Computed values

Task: estimate the HSE06 hybrid DFT result for a-Ga0.11Sb0.16Te0.562Se0.168 (remark: a learned potential made the glass).
Answer: calculated band gap excluding tail states 1.369 eV

Task: estimate the r2SCAN+D3 result for a-Ge0.09Si0.09As0.33Se0.093S0.397 (remark: a learned potential made the glass).
Answer: calculated band gap excluding tail states 1.919 eV

Q: What does HSE06 hybrid DFT give for amorphous Sb18Ge15As5Se62 (remark: a learned potential made the glass)?
A: The calculated band gap excluding tail states is 2.138 eV.